tetragonal SrMg6In2 (#123) by DFT-r2SCAN -> bulk modulus B0 39 GPa
cubic CuZr2S4 (#227) by DFT-r2SCAN -> asymmetry parameter η of the S EFG tensor 0.00, size of the S NMR quadrupolar coupling CQ 4.55 MHz, highest ν_NQR(S) 2.27 MHz